r2SCAN+rVV10 predicts that AgIn2Se4 [P-42m] has an energy above hull (E_hull) of 88 meV/atom, an E_coh of 3.19 eV per atom, a N(E_F) of 0.61 per eV per atom, a Sommerfeld constant without mass enhancement of 10.15 mJ/(mol K²) and a mass per unit volume of 5.55 g/cc. r2SCAN gives Mn5Pd4Au [P4/mmm] an energy above hull (E_hull) of 13 meV/atom, an E_coh of 4.09 eV per atom, a N(E_F) of 0.19 per eV per atom, a Sommerfeld constant without mass enhancement of 4.6 mJ/(mol K²), a mass per unit volume of 9.90 g/cc and a ΔH_f (incl. SOC) of -0.493 eV per atom. r2SCAN predicts that TaIrB [Pmma] has an energy above hull (E_hull) of 95 meV/atom, an E_coh of 7.77 eV per atom, a N(E_F) of 0.33 per eV per atom, a Sommerfeld constant without mass enhancement of 2.34 mJ/(mol K²), a mass per unit volume of 17.12 g/cc and a ΔH_f (incl. SOC) of -0.684 eV per atom. r2SCAN predicts that TiNbAuAl [Pmmm] has an energy above hull (E_hull) of 48 meV/atom, an E_coh of 4.95 eV per atom, a N(E_F) of 0.68 per eV per atom, a Sommerfeld constant without mass enhancement of 6.44 mJ/(mol K²), a mass per unit volume of 9.15 g/cc and a ΔH_f (incl. SOC) of -0.442 eV per atom. r2SCAN+rVV10 gives Tl3U3ZrS8 [R-3m] an energy above hull (E_hull) of 63 meV/atom, an E_coh of 5.13 eV per atom, a N(E_F) of 0.18 per eV per atom, a Sommerfeld constant without mass enhancement of 6.3 mJ/(mol K²), a mass per unit volume of 6.79 g/cc and a ΔH_f (incl. SOC) of -1.381 eV per atom. r2SCAN gives CaPd2P [Cmcm] an energy above hull (E_hull) of 106 meV/atom, an E_coh of 4.27 eV per atom, a N(E_F) of 0.38 per eV per atom, a Sommerfeld constant without mass enhancement of 3.56 mJ/(mol K²) and a mass per unit volume of 6.69 g/cc. r2SCAN predicts that YCd2 [P6/mmm] has an energy above hull (E_hull) of 0.0 meV/atom, an E_coh of 2.47 eV per atom, a N(E_F) of 0.61 per eV per atom, a Sommerfeld constant without mass enhancement of 4.32 mJ/(mol K²) and a mass per unit volume of 7.14 g/cc. r2SCAN predicts that FeCo2Sn3 [Pmma] has an energy above hull (E_hull) of 141 meV/atom, an E_coh of 3.92 eV per atom, a N(E_F) of 0.53 per eV per atom, a Sommerfeld constant without mass enhancement of 7.50 mJ/(mol K²), a mass per unit volume of 8.37 g/cc and a ΔH_f (incl. SOC) of 0.068 eV per atom.